At the r2SCAN+U level, MgMnF5 in P21/c shows a Weiss temperature θW of -41 K.

At the r2SCAN+rVV10 level, the (010) facet of Sc6Bi5Te in C2/m (top layer Sc2Bi2, then Sc2BiTe) shows a direction-averaged surface stress (tensile positive) of 1.4 N/m.

According to r²SCAN, Ca2CuAu in P21/m has a reflectance dip wavelength of 570 nm and a reflectance at the dip of 55 %.

According to r2SCAN+rVV10, Pb3Se4 in Pm-3m has a density of 7.55 g cm⁻³, an energy relative to competing phases of 273 meV/atom, a cohesion energy of 3.17 eV per atom and a density of states at the Fermi level of 1.13 per eV per atom.

According to r2SCAN with HSE06's shift, amorphous Sb32Ga20Ge10Te38 (remark: a learned potential made the glass) has a refractive index at a wavelength of 1550 nm of 4.704.

At the r²SCAN level, LaNiPd in P-6m2 shows a density of states at the Fermi level of 0.96 per eV per atom.

At the HSE level, Y2Te3 in P-1 shows a calculated smallest direct band-gap energy Eg,dir of 2.09 eV, a calculated band gap with SOC of 1.06 eV and a calculated direct gap Eg,dir with spin-orbit coupling included of 1.78 eV.

According to r²SCAN, LaSc2Co9 in R-3m has a magnetic moment at the La site of -0.25 μ_B and a magnetic moment at the Sc site of -0.44 μ_B.